DFT results

At the HSE06+SOC level, Pb6 Se5 (C2/m, #12) shows a thermoelectric power of the undoped crystal along its lowest-resistivity direction at 300 K of 40 μV/K, a thermoelectric power of the undoped crystal along its lowest-resistivity direction at 600 K of 70 μV/K, a thermoelectric power of the undoped crystal along its lowest-resistivity direction at 900 K of 82 μV/K, a thermopower S at 300 K (undoped, direction of second-highest electrical conductivity) of -41 μV/K, a thermopower S at 600 K (undoped, direction of second-highest electrical conductivity) of -59 μV/K and a thermopower S at 900 K (undoped, direction of second-highest electrical conductivity) of -63 μV/K.
According to r2SCAN, Ag1 Ga2 Sn1 (C2/c, #15) has an EFG tensor eigenvalue Vzz for Ag of 5.35 ×10²¹ V/m², an asymmetry parameter η of the Ag EFG tensor of 0.73, an EFG tensor eigenvalue Vzz for Ga of 4.08 ×10²¹ V/m², an asymmetry parameter η of the Ga EFG tensor of 0.72, a Ga quadrupolar coupling constant CQ (absolute value) of 16.9 MHz and a highest pure quadrupole resonance frequency of gallium of 9.15 MHz.
According to r2SCAN, MgCo3Zn2 (P-62m) has a V/N of 12.7 Å³/atom.
According to r2SCAN+rVV10, Fd-3m PrPt2(111) on Fm-3m Pd(111) has a work of separation of 3.84 J/m², a closest atomic contact across the interface of 2.52 angstrom and a contact potential difference Φ(PrPt2) − Φ(Pd) of -1.73 eV.
At the r2SCAN level, O12 Ti1 Tl2 U3 (R-3m, #166) shows an energy above the hull (EAH) of 62 meV atom⁻¹, an E_coh of 6.14 eV per atom, a density of 7.07 g/cm^3 and an energy of formation including the spin-orbit interaction of -2.870 eV per atom.
At the r2SCAN level, Y1 Zn3 (Cmcm, #63) shows a ħω_p (intraband, unscreened) of 4.27 eV, a minimum unscreened plasma energy over polarizations of 3.90 eV, an energy of the lowest plasmon mode of 13.10 eV, a −ε1/ε2 at 633 nm of 0.06, a solar absorptance of an opaque sample of 40 % and a luminous transmittance of a 10 nm thick film of 23 %.
According to r2SCAN+U, Ir1 Ni1 O4 (I4_1md, #109) (remark: metallic, and in good metals electrons carry most of the heat) has a K/G of 2.25, a longitudinal wave speed cL of 6.10 km/s, a shear sound velocity of 3.22 km/s, an average acoustic velocity of 3.60 km/s, a T_Debye of 496 K and a minimum lattice thermal conductivity of 1.5 W/m·K.
According to HSE06, nitrogen incorporated on the tellurium sublattice in Ag2 Al2 S1 Te3 (C2, #5) (position 2a, x/a = 0, y/b = 0.7, z/c = 0) has an E(0/1-) - E_VBM of 0.07 eV and an E_CBM - E(0/1-) of 2.09 eV.
At the r2SCAN level, Sc2WB6 (P6/mmm) shows a formation energy from the elements of -0.81 eV per atom.
According to r2SCAN, BaSn3O4 (P-62c) (at 300 K) has an a-axis κph within one 100 nm crystallite of 1.1 W/m·K, a phonon thermal conductivity in the b direction inside one 100 nm grain of 1.1 W/m·K and a lattice thermal conductivity along the c axis within a single 100 nm grain of 4.8 W/m·K.
According to r2SCAN+rVV10, the tetragonal MnGa (001)/tetragonal NbAs (001) interface has a closest atomic contact across the interface of 2.48 angstrom.
According to HSE06, manganese incorporated on the gallium sublattice in Al7 Ga1 O12 (R-3, #148) has an E(1+/0) - E_VBM of 2.56 eV, an E_CBM - E(1+/0) of 4.90 eV, an E(0/1-) - E_VBM of 3.73 eV, an E_CBM - E(0/1-) of 3.72 eV, an E(1-/3-) - E_VBM of 7.38 eV and an E_CBM - E(1-/3-) of 0.07 eV.
According to r2SCAN, In2 Sr1 Zn2 (I4/mmm, #139) has a formation energy from the elements of -0.34 eV per atom.
At the r2SCAN+rVV10 level, Bi2 Er1 Rb3 S6 (C2/m, #12) (remark: 4f levels left out) shows an energy above the hull (EAH) of 0.0 meV atom⁻¹, a density of 5.17 g/cm^3 and an energy of formation including the spin-orbit interaction of -1.301 eV per atom.
At the r2SCAN level, O5 S1 Sc2 Sr3 (P4/mmm, #123) shows a density of 4.319 g/cm^3, an avg. NN distance rNN of 2.308 angstrom, a unit cell dimension a of 4.069 angstrom, a cell parameter along the c axis of 10.80 angstrom and a mean bond length between the S site and its 22 nearest neighbours of 3.627 angstrom.
At the r2SCAN level, a dilute Cu solute in TiMoRe2 (Fm-3m) shows a copper heat of solution of 0.76 eV, an enthalpy of dissolution per Cu atom at saturation of 0.76 eV, a Cu solute misfit volume ΔV of -1.7 Å3 and an excess of the dissolution enthalpy at saturation over its element-referenced value of 0.00 eV.